Computed values

monoclinic RhSnS [P2_1/c], Rh vacancy (V_Rh), at the chemical potential limit most favorable to the defect by r²SCAN with HSE06 band edges (remark: further charges may be stable) → E_form (E_F at midgap) 2.46 eV
monoclinic ZrS3 (zirconium trisulfide) [P2_1/m], Zr vacancy (V_Zr), at the chemical potential limit most favorable to the defect by r²SCAN+rVV10 with HSE06 band edges (remark: further charges may be stable) → E_form (E_F at midgap) 2.46 eV